DFT results

Q: What does DFT (r2SCAN) give for Cs2KRbAu2P2 (Pm)?
A: The volume of the conventional unit cell is 260.8 Å³ and the number of formula units Z is 1.